DFT results

According to GGA-PBE, ordered ZnS0.25Se0.375Te0.375 [Pm, monoclinic] has a cell volume of 397.8 Å³ and a number of atoms in the cell of 16.
According to r²SCAN, NbAu3 [R-3m, rhombohedral] (remark: doubtful: it relaxed to a cell whose proportions differ from the given one's by over 8%) has a conventional cell volume (hexagonal axes) of 215.2 Å³ and a number of atoms in the cell of 12.
At the r2SCAN+D3(BJ) level, SiSeS [Pccm] shows a volume of the unit cell of 312.3 Å³ and a number of atoms in the cell of 12.
According to r²SCAN, Zr2Re4Os3 [Immm, orthorhombic] has a volume of the conventional unit cell of 287.1 Å³, a number of formula units Z of 2 and a volume per atom of 15.95 Å³.
According to r²SCAN, BiZr2O2 [I4/mmm, tetragonal] has a cell volume V (Z = 2) of 162.9 Å³.
At the SevenNet-0 (machine-learned potential) level, LiAgF2 [Cm, monoclinic] shows a cell volume (Z = 6) of 301.2 Å³ and a volume per atom of 12.55 Å³.
At the r²SCAN level, PbGeO3 [R-3] shows a cell volume V (hexagonal axes, 90 atoms) of 1543 Å³ and a volume per atom of 17.15 Å³.
According to r2SCAN+rVV10, Cs2Nb3Sb3 [P-6m2, hexagonal] has a unit-cell volume (16 atoms) of 544.6 Å³.
At the GGA-PBE level, hcp Mg shows a cell volume (2 atoms) of 45.64 Å³.
According to rev-vdW-DF2, B27-TiB has a volume of the conventional unit cell (Z = 4) of 84.24 Å³ and a volume per atom of 10.53 Å³.
At the MACE-MPA-0+D3(BJ) (machine-learned potential) level, M'-YTaO4 [P2/c, monoclinic] shows a unit cell volume of 149.3 Å³ and a number of atoms in the cell of 12.
According to MACE-MPA-0 (machine-learned potential), Bi2Sn3Sb6 [R3m, rhombohedral] has a volume of the unit cell (hexagonal axes, 33 atoms) of 1042 Å³.